| Formula | Space group | Theory | Result |
|---|---|---|---|
| Co4Fe5Ni | P2/m | PBEsol | cell volume 109.2 Å³; number of atoms in the cell 10 |
| dibarium silicate | Pnma | r2SCAN | unit cell volume (Z = 4) 523.9 Å³; volume per atom 18.71 Å³ |
| hcp holmium | - | SCAN | volume of the unit cell 60.92 Å³; number of atoms in the cell 2 |
| Cd3Te2S | Imm2 | r2SCAN+rVV10 | volume of the unit cell 373.0 Å³; number of formula units Z 2 |
| ordered Ba0.5Ca0.5F2 | I41/amd | r2SCAN+U | unit cell volume (24 atoms) 395.5 Å³ |
| ferroelectric lithium metaniobate | R3c | PBE | cell volume (hexagonal axes) 326.8 Å³; number of formula units Z 6 |
| Sc4C3 | I-43d | HSE06 | volume of the conventional unit cell (Z = 4) 372.7 Å³ |
| Ba2CdSb2 | Cmc21 | PBEsol+D3(BJ) | cell volume 695.0 Å³; number of atoms in the cell 20 |
| ThRhAs | Pnma | r2SCAN | unit-cell volume (12 atoms) 250.8 Å³ |
| V2N | R-3m | PBE | unit cell volume (hexagonal axes, Z = 3) 96.38 Å³ |
| WMo2 | Fmmm | PBE | unit cell volume 191.3 Å³; number of formula units Z 4 |
| titanium | Im-3m | LDA | cell volume V 31.72 Å³; number of atoms in the cell 2; volume per atom 15.86 Å³ |
| Nb3B2 | P4/mbm | SevenNet-0 (machine-learned potential) | cell volume V (Z = 2) 128.8 Å³ |
| SnCdSSe | P2/m | MACE-MPA-0 (machine-learned potential) | unit cell volume (8 atoms) 195.7 Å³ |
| Ga12Sn3Sb6TeS2 | Fmm2 | PBEsol | volume of the conventional unit cell 2636 Å³; number of atoms in the cell 96; volume per atom 27.46 Å³ |
| MoCl3 | C2/c | r2SCAN+rVV10 | conventional cell volume 724.2 Å³; number of formula units Z 8 |
| Ni3NCl2I | Pm | PBEsol | cell volume (7 atoms) 126.7 Å³; volume per atom 18.10 Å³ |
| LaAuSi | P63/mmc | r2SCAN | unit-cell volume (Z = 2) 140.4 Å³; volume per atom 23.40 Å³ |
| HfRuPdGa | I-4m2 | PBEsol | unit cell volume (8 atoms) 122.8 Å³; volume per atom 15.34 Å³ |
| TlCr(SO4)2 | P-3 | r2SCAN+U | volume of the conventional unit cell (12 atoms) 166.8 Å³ |
| La2FeAlO6 | P4/mmm | PET-OMat-S (machine-learned potential) | volume of the conventional unit cell (10 atoms) 113.2 Å³ |
| Pd2Pt2Si | Cmmm | r2SCAN | volume of the conventional unit cell (10 atoms) 153.5 Å³ |
| ZrPdSb | F-43m | r2SCAN | unit-cell volume (12 atoms) 260.2 Å³ |
| Y6NbSe12 | R-3 | MACE-MPA-0 (machine-learned potential) | unit cell volume (hexagonal axes) 1544 Å³; number of atoms in the cell 57 |
| SiSeO | I212121 | PET-MAD-S 1.6 (machine-learned potential) | conventional cell volume (12 atoms) 247.9 Å³ |
| Al2GaSb3 | Cc | PBE | cell volume V (Z = 4) 723.6 Å³ |
| L12 AuAg3 | Pm-3m | PBEsol | conventional cell volume (4 atoms) 66.76 Å³ |
| Cs2CaCl4 | I4/mmm | r2SCAN | unit-cell volume (14 atoms) 501.1 Å³; volume per atom 35.79 Å³ |
| In7Sn2 | P-31m | r2SCAN | unit cell volume (Z = 1) 239.6 Å³; volume per atom 26.62 Å³ |
| CsRbGeCl4 | I4mm | LDA | volume of the conventional unit cell (14 atoms) 420.6 Å³ |
| TaNb2C3 | R32 | revPBE | volume of the conventional unit cell (hexagonal axes) 211.1 Å³; number of atoms in the cell 18; volume per atom 11.73 Å³ |
| Hf2NiGe | P21/m | r2SCAN | unit cell volume 138.4 Å³; number of atoms in the cell 8 |